Calculated properties

SrPd₄Sn₆ (space group I4̄2m) | r2SCAN | E_hull 80 meV atom⁻¹ | cohesive energy 3.90 eV atom⁻¹ | DOS at the Fermi level 0.45 per eV per atom | unrenormalized Sommerfeld coefficient γ0 11.8 mJ/(mol K²) | calculated density 8.08 g/cm³ | formation energy with SOC -0.459 eV atom⁻¹
CaNiCuSi₂ (space group I4̄m2) | r2SCAN | E_hull 19 meV atom⁻¹ | cohesive energy 4.52 eV atom⁻¹ | DOS at the Fermi level 0.48 per eV per atom | unrenormalized Sommerfeld coefficient γ0 5.70 mJ/(mol K²) | calculated density 4.66 g/cm³
Co₂As₂O₅ (space group Pccn) | harmonic phonons (r²SCAN+U, with PBEsol+U's Born charges) | ratio of upper to lower edge of the lowest phonon band gap (r2SCAN+U, 1 if no gap) 1.1 | E_ZPE (r²SCAN+U) 58.9 meV atom⁻¹ | r2SCAN+U vibrational entropy S_vib at 298 K 197.1 J/(mol K) | CV at 298 K (harmonic, r²SCAN+U) 180.0 J/(mol K)
Ni2RhSb6 (space group P-31m) | r2SCAN | E_hull 54 meV atom⁻¹ | cohesive energy 3.60 eV atom⁻¹ | DOS at the Fermi level 0.28 per eV per atom | unrenormalized Sommerfeld coefficient γ0 6.03 mJ/(mol K²) | calculated density 8.15 g/cm³ | formation energy with SOC -0.261 eV atom⁻¹
MgNi₂Ge (space group Cmcm) | r2SCAN | E_hull 106 meV atom⁻¹ | cohesive energy 3.98 eV atom⁻¹ | DOS at the Fermi level 0.32 per eV per atom | unrenormalized Sommerfeld coefficient γ0 3.00 mJ/(mol K²) | calculated density 6.57 g/cm³
Ti₅Fe₄Ir (space group P4/mmm) | PBEsol+DMFT | electronic specific-heat coefficient γ 26.78 mJ/(mol K²)
Ag2CuAlSe4 (space group I-4), +3.6% uniaxial strain along [001] | PBEsol+DMFT | electronic specific-heat coefficient γ 18.016 mJ/(mol K²)
Ta₃N₅ (tritantalum pentanitride) (space group Cmcm) | r2SCAN | Cv(50 K) 25.6 J/(mol K) | Cv(100 K) 61.6 J/(mol K) | Cv(200 K) 112.8 J/(mol K) | Cv(298 K) 143.2 J/(mol K) | Cv(600 K) 180.8 J/(mol K) | Cv(1000 K) 192.0 J/(mol K)
InAlPAs (space group P3m1) | PET-OMAD-S (machine-learned potential) | lowest ω_opt(Γ) (< 0 if imaginary) 55.62 cm-1 | coefficient of linear expansion at 300 K averaged over the three principal axes 4.425 10⁻⁶/K | linear thermal expansion coefficient perpendicular to the c axis at 300 K 6.377 10⁻⁶/K | linear thermal expansion coefficient parallel to the c axis at 300 K 0.521 10⁻⁶/K | Grüneisen coefficient at a temperature of 300 K 0.559 | Cp at 300 K 89.76 J/(mol K)
Zr6Ge2Si (space group P-62m) | r2SCAN | E_hull 20 meV atom⁻¹ | cohesive energy 5.97 eV atom⁻¹ | DOS at the Fermi level 0.48 per eV per atom | unrenormalized Sommerfeld coefficient γ0 10.17 mJ/(mol K²) | calculated density 6.60 g/cm³
ScMnCoGe₂ (space group I4̄m2) | r2SCAN | E_hull 55 meV atom⁻¹ | cohesive energy 4.40 eV atom⁻¹ | DOS at the Fermi level 0.57 per eV per atom | unrenormalized Sommerfeld coefficient γ0 6.70 mJ/(mol K²) | calculated density 6.54 g/cm³
Ba₂SrSO₆ (space group Fm3̄m) | PBEsol | lowest ω_opt(Γ) (< 0 if imaginary) 113.6 cm-1 | mean high-frequency relative permittivity 4.194 | coefficient of linear expansion at 300 K averaged over the three principal axes 10.66 10⁻⁶/K | Grüneisen coefficient at a temperature of 300 K 1.718 | Cp at 300 K 193.9 J/(mol K) | standard entropy at 298.15 K 214.5 J/(mol K)
TiNb₂Si₆ (space group C222) | PBEsol+DMFT | electronic specific-heat coefficient γ 5.841 mJ/(mol K²)
MgSnSe₂ (space group R3̄m) | PET-OMAD-S (machine-learned potential) | standard entropy at 298.15 K 162.32 J/(mol K)
PrPtBi (space group F-43m) | ab initio molecular dynamics (r²SCAN, at a learned potential's melting point) | AIMD enthalpy change on melting 110.4 kJ/mol | (V_liquid − V_solid)/V_solid at Tm 4.8 % | volume per atom of the crystalline phase at the predicted melting temperature (DFT-MD) 28.84 A^3/atom | DFT-MD liquid density ρL at the computed Tm 9.98 g/cm³ | mean self-diffusion coefficient D of the liquid at the calculated melting temperature from ab initio molecular dynamics 1.9 10⁻⁵ cm²/s | electronic density of states at the Fermi energy, N(EF), in the molten state at the predicted melting temperature (ab initio MD) 0.53 per eV and atom
stibivanite-2M (VSb₂O₅) | r²SCAN+U | S_vib(50 K) 20.8 J/(mol K) | S_vib(100 K) 56.8 J/(mol K) | S_vib(200 K) 124.8 J/(mol K) | S_vib(298 K) 180.0 J/(mol K) | S_vib(600 K) 299.2 J/(mol K) | S_vib(1000 K) 396.0 J/(mol K)
VPd₅ (space group Cmmm), -2.4% equibiaxial strain in (100), other strain components zero | PBEsol+DMFT | electronic specific-heat coefficient γ 27.474 mJ/(mol K²)
TiV₃Pb₂Ge₂ (space group P3m1) | PBEsol+DMFT | electronic specific-heat coefficient γ 28.592 mJ/(mol K²)
Fe₅IrPt₄ (space group Pmmm) | r2SCAN | E_hull 12 meV atom⁻¹ | cohesive energy 5.62 eV atom⁻¹ | DOS at the Fermi level 0.40 per eV per atom | unrenormalized Sommerfeld coefficient γ0 9.4 mJ/(mol K²) | calculated density 15.06 g/cm³ | formation energy with SOC -0.289 eV atom⁻¹
rambergite (manganous sulfide) (MnS) | r2SCAN | S_vib(50 K) 7.8 J/(mol K) | S_vib(100 K) 21.2 J/(mol K) | S_vib(200 K) 45.0 J/(mol K) | S_vib(298 K) 62.2 J/(mol K) | S_vib(600 K) 95.4 J/(mol K) | S_vib(1000 K) 120.4 J/(mol K) [observed: MnS (green, Fm-3m): standard entropy = 78.2 J/(mol K) (298 K)]
Ba₂CrNbO₆ (space group P6₃/mmc) | r²SCAN+U | Cv(50 K) 35 J/(mol K) | Cv(100 K) 89 J/(mol K) | Cv(200 K) 163 J/(mol K) | Cv(298 K) 199 J/(mol K) | Cv(600 K) 234 J/(mol K) | Cv(1000 K) 244 J/(mol K)
MoTaAlC (space group P63mc) | PBEsol+DMFT | electronic specific-heat coefficient γ 4.152 mJ/(mol K²)
NaUI4Cl2 (space group C2) | r²SCAN+U | Cv(50 K) 120.8 J/(mol K) | Cv(100 K) 165.6 J/(mol K) | Cv(200 K) 188.8 J/(mol K) | Cv(298 K) 194.4 J/(mol K) | Cv(600 K) 198.4 J/(mol K) | Cv(1000 K) 199.2 J/(mol K)
Pd₃Te₂ (space group Cmcm) | r2SCAN | Cv(50 K) 65.5 J/(mol K) | Cv(100 K) 103.0 J/(mol K) | Cv(200 K) 118.5 J/(mol K) | Cv(298 K) 122.0 J/(mol K) | Cv(600 K) 124.0 J/(mol K) | Cv(1000 K) 124.5 J/(mol K)